When Rh3Co2 in R-3m is calculated with PBEsol+DMFT, the electronic heat capacity coefficient γ is 49.650 mJ/(mol K²).
When Mg3Co4Ga in P4/mmm, tetragonal is calculated with PBEsol+DMFT, the electronic heat capacity coefficient γ is 34.640 mJ/(mol K²).